First-principles data

With PET-MAD-S 1.6 (machine-learned potential), we obtain for Au2CdGeS4 (space group Pmn21, #31) a bulk modulus B of 26 GPa.